## trigonal Ga₂N [P3m1]
r²SCAN results
cell volume (Z = 26): 1091 Å³

## tetragonal Rb₂Na₂SeTe [P4mm]
LDA results
cell volume V: 189.2 Å³
number of formula units Z: 1
volume per atom: 31.53 Å³

## monoclinic LaNb₇O₁₂ [P2₁/c]
HSE06 results
unit-cell volume: 987.2 Å³
number of atoms in the cell: 80

## tetragonal CaScSb₂ [I4/mmm]
r²SCAN results
unit-cell volume: 456.7 Å³
number of atoms in the cell: 16

## trigonal PtAgBi₂ [P3̄m1]
r²SCAN results
volume of the unit cell: 98.40 Å³
number of formula units Z: 1

## BaCu2GeSe4 [P3121]
r²SCAN results
unit cell volume (Z = 3): 600.7 Å³

## monoclinic Mn₂HfGeN₄ [Cm]
PBEsol results
remark: not the ground state
unit cell volume: 231.7 Å³
number of atoms in the cell: 16

## LaNi2Ge2 [I4/mmm]
r2SCAN+rVV10 results
unit cell volume: 171.8 Å³
number of formula units Z: 2

## tetragonal CsNaMg₂As₂ [P4mm]
LDA results
unit cell volume: 162.3 Å³
number of formula units Z: 1

## monoclinic BaHCl₃ [P2₁/m]
r2SCAN+rVV10 results
cell volume V: 272.3 Å³
number of atoms in the cell: 10

## Zr2TaHfN4 [P-6m2]
r²SCAN results
unit cell volume: 92.20 Å³
number of formula units Z: 1

## trigonal SrPbTe₂ [P3̄1m]
r²SCAN results
unit cell volume: 443.0 Å³
number of atoms in the cell: 12
volume per atom: 36.92 Å³

## rhombohedral SiNbO₄ [R3̄m]
PBE results
conventional cell volume (hexagonal axes, 18 atoms): 168.3 Å³

## monoclinic Ag₂CdSiSeTe₃ [Cm]
SevenNet-l3i5 (machine-learned potential) results
unit cell volume (Z = 2): 494.4 Å³

## orthorhombic Ba₂In₂O₅ (barium indium oxide) [Pbam]
HSE06 results
unit cell volume: 293.6 Å³
number of atoms in the cell: 18

## monoclinic Al₃O₃(PO₄) [P2₁/c]
r²SCAN results
volume of the unit cell (44 atoms): 430.8 Å³

## ZrTaNb6 [Amm2]
r²SCAN results
unit cell volume: 297.0 Å³
number of atoms in the cell: 16

## cubic NpIr₂ [Fd3̄m]
r²SCAN results
conventional cell volume (24 atoms): 433.6 Å³

## tetragonal NaMgAs [P4/nmm]
rSCAN results
unit cell volume (6 atoms): 136.2 Å³

## monoclinic AgBiTe [C2/m]
r2SCAN+rVV10 results
unit-cell volume (Z = 4): 380.9 Å³

## Zr8Si3Ge [P422]
r²SCAN results
conventional cell volume: 234.8 Å³
number of formula units Z: 1

## hexagonal Fe₆GeAs [P6̄m2]
r²SCAN results
cell volume V: 99.76 Å³
number of formula units Z: 1

## tetragonal SrAgO₂ [P4/mmm]
mBEEF results
volume of the unit cell: 60.77 Å³
number of atoms in the cell: 4
volume per atom: 15.19 Å³

## cubic CsRbZnTe [F4̄3m]
WC results
volume of the unit cell: 597.7 Å³
number of formula units Z: 4